DFT results

| Formula | Symmetry | System | Method | Result |
|---|---|---|---|---|
| Sb2Se3(100) (Pnma)/NaInS2(10-14) (R-3m) stack | - | - | r2SCAN+rVV10 with HSE06 band edges | valence band offset (Sb2Se3 relative to NaInS2) 0.55 eV; conduction band offset (Sb2Se3 relative to NaInS2) -0.92 eV |
| Y5Ge3O | P63/mcm, #193 | - | DFT-r2SCAN | nearest-neighbour bond length d(Y–O) 2.50 Å; nearest-neighbour bond length d(Y–Ge) 2.92 Å |
| Ho2LuN3 | P-3m1, #164 | - | DFT-r2SCAN | nearest-neighbour bond length d(Lu–N) 2.39 Å; nearest-neighbour bond length d(Ho–N) 2.42 Å |
| CrNi3P4 | Pm, #6 | - | DFT-r2SCAN | Cr 3d orbital occupancy per atom 5.4; mean energy of the filled chromium 3d states measured from the Fermi level -2.70 eV; Ni 3d orbital occupancy per atom 8.8; mean energy of the filled nickel 3d states measured from the Fermi level -3.07 eV; P 3p orbital occupancy per atom 3.6; mean energy of the filled phosphorus 3p states measured from the Fermi level -5.10 eV |
| HfTaCoSi2 | I-4m2, #119 | - | DFT-r2SCAN | net magnetization 0.42 Bohr magnetons per atom |
| CeScSi-type GdTiGe | - | - | DFT-r2SCAN | rms vibrational amplitude of gadolinium in the c direction at 298 K 0.075 Å; √⟨u_⊥c²⟩ of Gd at 298 K 0.076 Å; rms vibrational amplitude of titanium in the c direction at 298 K 0.072 Å; √⟨u_⊥c²⟩ of Ti at 298 K 0.085 Å; rms vibrational amplitude of germanium in the c direction at 298 K 0.077 Å; √⟨u_⊥c²⟩ of Ge at 298 K 0.076 Å |
| Ca4Bi2O | I4/mmm, #139 | under +3.6% shear between [001] and [100] | DFT-r2SCAN | electron effective mass m* 0.24 m_0 |
| BaLuAgTe3 | Cmcm, #63 | - | r2SCAN+rVV10 | energy above the hull (EAH) 0.0 meV atom⁻¹; cohesive energy 4.34 eV per atom; ρ 7.10 g/cm3; formation energy with SOC -1.413 eV per atom |